barium hafnium zirconium oxide (Ba$_7$HfZr$_6$O$_{21}$) (space group R$\bar{3}$, #148); HSE06; calculated band gap E$_g$ 4.75 eV
Ce$_2$NBr$_3$ (space group I4$_1$/a, #88); r²SCAN+U; calculated band gap E$_g$ 1.85 eV